r2SCAN+rVV10 predicts that B12BeH12 [C2/c, monoclinic] has a hole self-trapping energy of 0.32 eV and a hole polaron level above the VBM of 1.04 eV.
r2SCAN gives Mg7Sn9F48 [R-3] a hole self-trapping energy of 1.40 eV and a hole polaron level above the VBM of 2.65 eV.
r2SCAN gives BeS4Zn3 [R3m, rhombohedral] (remark: no self-trapped carrier was found) a hole self-trapping energy of 0.00 eV.